First-principles data

Crystal & Symmetry & System & Theory & Remark & Result \\
\hline
CsSnBi & P63mc & - & r2SCAN+rVV10 & - & hull distance 12 meV atom⁻¹; energy of cohesion 2.64 eV per atom; ρ_calc 5.96 g cm⁻³; ΔHf (incl. SOC) -0.371 eV per atom \\
AgGa6Al5 & C2/m & - & DFT (r2SCAN) & - & 400–700 nm absorption cross section per volume of a sphere in water in the small-particle limit 4.0 μm²/μm³; 700–1350 nm absorption cross section per volume of a sphere in water in the small-particle limit 1.7 μm²/μm³ \\
GeLi₂Se₄Th & P2/m & - & hybrid DFT (HSE06) & - & mean interatomic distance between selenium and its 6 nearest neighbouring atoms 2.865 angstrom \\
InMn₃Pd₄ & I4/mmm & external pressure of 8 GPa & DFT-PBEsol & not the ground state & a-axis lattice constant 4.021 angstrom; ρ_calc 10.25 g cm⁻³; average nearest-neighbor distance 2.648 angstrom; d_min(In–first shell) 2.719 angstrom; d_max from In to its first coordination shell 2.844 angstrom; relative volume variation -4.754 % \\
diamond-cubic germanium & - & defect pair of a substitutional Si atom and a substitutional Sn atom & DFT (r2SCAN) & - & ΔE relative to the closest pair (lowest found, q = 0, d = 4.01 Å) -0.02 eV; ΔE relative to the closest pair (lowest found, q = 0, d = 4.71 Å) -0.01 eV; ΔE relative to the closest pair (lowest found, q = 0, d = 5.68 Å) -0.01 eV \\
BiIn₂S₄ & Imma & (110) face, In termination above S & r2SCAN+rVV10 & - & work function 3.99 eV \\
Zr5In7Ga5Sn3 & Cccm & - & DFT (r2SCAN) & - & ΔHf -0.38 eV per atom \\
Al₃PdRu₂ & Cmmm & - & DFT (r2SCAN) & - & Ru 4d orbital occupancy per atom 7.7; occupied Ru 4d band centre relative to EF -2.22 eV; Pd 4d orbital occupancy per atom 9.3; occupied Pd 4d band centre relative to EF -3.92 eV; Al 3p orbital occupancy per atom 2.0; occupied Al 3p band centre relative to EF -3.96 eV \\